First-principles data

Task: estimate the PET-OMat-S (machine-learned potential) result for Sn2Ge7Si3 in P3m1.
Answer: compression modulus 56 GPa

Task: estimate the r²SCAN result for W6GdLa3O23S in P1.
Answer: compression modulus 59 GPa

Q: What does r²SCAN give for NaGe2N3 in Cmc2_1?
A: The compression modulus is 152 GPa.

Q: What does r²SCAN give for VAl3O7 in R3m?
A: The compression modulus is 169 GPa.

Q: What does r²SCAN give for ordered Hf2Ge0.5Si0.5 in I422?
A: The compression modulus is 144 GPa.

Q: What does r²SCAN+rVV10 give for SiAs2Te4 in R-3m?
A: The compression modulus is 40 GPa.

Task: estimate the r²SCAN result for Pd2Rh4Zr2B in I4/mmm.
Answer: compression modulus 220 GPa

Q: What does r²SCAN give for In2Y6BO in Fm-3m?
A: The compression modulus is 76 GPa.

Q: What does r²SCAN give for AlCdCuS3 in C222_1?
A: The compression modulus is 76 GPa.

Task: estimate the GGA-PBEsol result for Cd3Cs2Te4 in Ibam.
Answer: compression modulus 18 GPa

Q: What does r²SCAN give for 1:2 ordered perovskite barium zinc tantalate?
A: The compression modulus is 152 GPa.

Q: What does r²SCAN+rVV10 give for In2Sb in P-3m1?
A: The compression modulus is 42 GPa.

Task: estimate the PET-OMat-S (machine-learned potential) result for AlZnCo3Ca in P2/m.
Answer: compression modulus 93 GPa

Task: estimate the r²SCAN+D4 result for Ge5S6 in R-3m.
Answer: compression modulus 31 GPa

Q: What does r²SCAN give for SrMn3P2 in C2/m?
A: The compression modulus is 46 GPa.

Q: What does r²SCAN give for Cr2Te3 in P-31c?
A: The compression modulus is 45 GPa.